vdW-DF3-opt2 predicts that hexagonal MgB2 (remark: the same as without the splitting, since it is a metal in vdW-DF3-opt2) has a highest zone-center phonon frequency with LO-TO splitting of 685 cm⁻¹.